With r2SCAN meta-GGA, we obtain for MoWCoNi2Si4 in C2 (at 12 GPa) a maximum first-shell bond length around cobalt of 2.502 angstrom and a relative volume change of -5.314 %.